Task: estimate the r2SCAN result for Ti2NbP [Cmcm].
Answer: mean Bader charge (Ti) 0.94 e, mean Bader charge (Nb) 0.15 e and mean Bader charge (P) -2.03 e

Task: estimate the r2SCAN result for Y3Mg4Ni4 [Immm].
Answer: mean Bader charge (Y) 1.50 e, mean Bader charge (Mg) 1.36 e and mean Bader charge (Ni) -2.49 e

Q: What does r2SCAN+U+rVV10 give for CdMnI4 [C2/m]?
A: The mean Bader charge (Cd) is 0.90 e, the mean Bader charge (Mn) is 1.22 e and the mean Bader charge (I) is -0.53 e.

Task: estimate the r2SCAN result for Mo4GaSiC2 [P-6m2].
Answer: mean Bader charge (Mo) 0.90 e, mean Bader charge (Ga) -0.26 e, mean Bader charge (Si) -0.38 e and mean Bader charge (C) -1.47 e

Q: What does r2SCAN give for HfNiGe [Pnma]?
A: The mean Bader charge (Hf) is 1.59 e, the mean Bader charge (Ni) is -0.50 e and the mean Bader charge (Ge) is -1.09 e.

Q: What does r2SCAN+rVV10 give for TlCeP2S7 [P21/c]?
A: The mean Bader charge (Tl) is 0.70 e, the mean Bader charge (Ce) is 1.92 e, the mean Bader charge (P) is 1.63 e and the mean Bader charge (S) is -0.84 e.

Task: estimate the r2SCAN+rVV10 result for C8H8N8S2Zn [P-1].
Answer: mean Bader charge (Zn) 1.32 e, mean Bader charge (C) 0.75 e, mean Bader charge (N) -1.11 e, mean Bader charge (H) 0.14 e and mean Bader charge (S) 0.23 e

Q: What does r2SCAN+U give for MgV2O4 [I41/a]?
A: The mean Bader charge (Mg) is 1.75 e, the mean Bader charge (V) is 1.93 e and the mean Bader charge (O) is -1.40 e.